First-principles data

Crystal, Symmetry, Method, Remark, B/G ratio, Speed of sound (longitudinal) [km/s], S-wave velocity V_S [km/s], Average acoustic velocity [km/s], Debye temp. [K], κ_min [W/mK]
Fe2Mn3Si3, "P6_3/mcm, hexagonal", r²SCAN, "metallic, and in good metals electrons carry most of the heat", 1.78, 6.77, 3.83, 4.26, 551, 1.5
Cr7Se8, "C2/m, monoclinic", r²SCAN, "metallic, and in good metals electrons carry most of the heat", 2.45, 4.62, 2.38, 2.66, 294, 0.72
AsSbU, "P4/nmm, tetragonal", r²SCAN, "metallic, and in good metals electrons carry most of the heat", 1.59, 3.84, 2.25, 2.49, 254, 0.54
Cs4Mo3O20U3, "P1, triclinic", r²SCAN, -, 2.02, 3.07, 1.67, 1.87, 208, 0.50
AgCrF6, "P-1, triclinic", r2SCAN+U+rVV10, -, 2.17, 3.78, 2.02, 2.25, 290, 0.81
CaFeSi2, "P2_1/m, monoclinic", r²SCAN, "metallic, and in good metals electrons carry most of the heat", 1.35, 6.86, 4.19, 4.63, 534, 1.3
monoclinic Cr3S4, -, r²SCAN, -, 1.71, 5.78, 3.31, 3.68, 428, 1.1
Al2Ni5Zr, "I4/mmm, tetragonal", r²SCAN, "metallic, and in good metals electrons carry most of the heat", 2.22, 6.26, 3.32, 3.71, 478, 1.3
P2SSnTi4, "P-6m2, hexagonal", r²SCAN, "metallic, and in good metals electrons carry most of the heat", 1.75, 6.54, 3.73, 4.14, 482, 1.2
LaSb3Y2, "Immm, orthorhombic", r2SCAN+rVV10, "metallic, and in good metals electrons carry most of the heat", 1.67, 4.31, 2.49, 2.77, 261, 0.52
Au2Sc3Zn, "P4/mmm, tetragonal", r²SCAN, "metallic, and in good metals electrons carry most of the heat", 2.32, 4.32, 2.26, 2.53, 282, 0.69
Zr3NbS8, R-3m, r2SCAN+rVV10, "metallic, and in good metals electrons carry most of the heat", 1.70, 4.09, 2.35, 2.61, 275, 0.61
Mg4NbPd5, "P4/mmm, tetragonal", r²SCAN, "metallic, and in good metals electrons carry most of the heat", 2.18, 5.03, 2.68, 3.00, 356, 0.92
B2OsTb, "Pnma, orthorhombic", r²SCAN, "metallic, and in good metals electrons carry most of the heat", 1.60, 5.67, 3.31, 3.67, 471, 1.3
MgCu4Ag, F-43m, r²SCAN, "metallic, and in good metals electrons carry most of the heat", 2.56, 4.81, 2.44, 2.73, 340, 0.94
CuMg3Ni2, "Cmmm, orthorhombic", r²SCAN, "metallic, and in good metals electrons carry most of the heat", 2.65, 5.23, 2.62, 2.94, 362, 0.99